Q: What does Boltzmann equation in the hybrid HSE06 give for ZnInAlTe4 (I-4) (temperature: 300)?
A: The orientationally averaged κ_ph at room temperature from the BTE with HSE06 force constants is 4.83 W/m·K, the LTC in the most thermally resistive direction at room temperature from the phonon Boltzmann equation at the HSE06 level is 4.49 W/m·K, the HSE06 Boltzmann-transport lattice thermal conductivity anisotropy (highest/lowest direction) at room temperature is 1.23, the mean relative phonon linewidth at room temperature (BTE, HSE06) is 0.94 % and the wave-like tunneling fraction of κ_L at room temperature from the Boltzmann transport equation with HSE06 is 0.91 %.

Task: estimate the Boltzmann equation in the hybrid HSE06 result for Rh₂Al₄O₉ (P3̄c1, no. 165) (temperature: 300).
Answer: orientationally averaged κ_ph at room temperature from the BTE with HSE06 force constants 26.40 W/m·K, LTC in the most thermally resistive direction at room temperature from the phonon Boltzmann equation at the HSE06 level 25.50 W/m·K, HSE06 Boltzmann-transport lattice thermal conductivity anisotropy (highest/lowest direction) at room temperature 1.05, mean relative phonon linewidth at room temperature (BTE, HSE06) 0.66 % and wave-like tunneling fraction of κ_L at room temperature from the Boltzmann transport equation with HSE06 1.97 %

Q: What does Boltzmann equation in the hybrid HSE06 give for CsSrAsO3 (P213) (temperature: 300)?
A: The orientationally averaged κ_ph at room temperature from the BTE with HSE06 force constants is 0.62 W/m·K, the LTC in the most thermally resistive direction at room temperature from the phonon Boltzmann equation at the HSE06 level is 0.62 W/m·K, the HSE06 Boltzmann-transport lattice thermal conductivity anisotropy (highest/lowest direction) at room temperature is 1.00, the mean relative phonon linewidth at room temperature (BTE, HSE06) is 4.75 % and the wave-like tunneling fraction of κ_L at room temperature from the Boltzmann transport equation with HSE06 is 28.29 %.